compound  symmetry  theory  remark  result
Yb$_{2}$Ru$_{3}$Ga$_{10}$  No. 127  r2SCAN meta-GGA  -  total magnetic moment per formula unit 0.00 μB
C$_{4}$H$_{16}$Cl$_{2}$N$_{8}$NiS$_{4}$  No. 79  r2SCAN+rVV10  -  magnetic moment 0.00 μB/formula unit
MgCoO2  P3m1  vdW-DF2  not the ground state  net magnetic moment 2.98 μB per formula unit
Al$_{2}$IrCrO$_{8}$  No. 65  r2SCAN meta-GGA  another spin order may be lower  magnetic moment 2.98 μB per formula unit
TiGaO$_{3}$  No. 161  optB88-vdW  another spin order may be lower  net moment 1.00 μB/formula unit
ErZn$_{2}$  No. 74  HSE06 hybrid DFT  other calculations of this phase find no net moment  magnetic moment per formula unit 3.12 μB
LaYO2Br2  P4mm  r2SCAN meta-GGA  -  magnetic moment 0.00 μB/formula unit
Mn4Co3Ge  P-6m2  r2SCAN meta-GGA  -  total spin moment per formula unit 11.25 μB